Calculated properties

Compound & Symmetry & Functional & Result \\
\hline
TiTa2AgZnSn2Ge & P4mm, No. 99 & r2SCAN & average volume per atom 18.3 Å³/atom \\
Nb5ReNi2B6 & Amm2, No. 38 & r2SCAN & enthalpy of formation -0.68 eV per atom \\
Sr4VMoO8 & C2/m, No. 12 & r²SCAN+U & second-order elastic constant C11 230 GPa; second-order elastic constant C12 78.4 GPa; second-order elastic constant C13 94.2 GPa; second-order elastic constant C22 249 GPa; second-order elastic constant C23 77.6 GPa; second-order elastic constant C33 230 GPa \\
C6H5ClIN & P212121, No. 19 & r²SCAN+rVV10 & I quadrupolar coupling magnitude 1803 MHz; highest ν_NQR(I) 540 MHz; EFG tensor eigenvalue V_zz for Cl 34.5 ×10²¹ V/m²; Cl quadrupolar asymmetry parameter η_Q 0.07; Cl quadrupolar coupling magnitude 68.1 MHz; highest ν_NQR(Cl) 34.1 MHz \\